TlPdInCl6 (P312) by r²SCAN+rVV10 => energy above the convex hull 49 meV per atom, cohesion energy 3.05 eV/atom, mass per unit volume 4.15 g/cm³, formation energy with SOC -1.103 eV/atom
C24H24CuN6O14S2 (P-1) by r²SCAN+rVV10 => energy above the convex hull 199 meV per atom, cohesion energy 4.96 eV/atom, mass per unit volume 1.76 g/cm³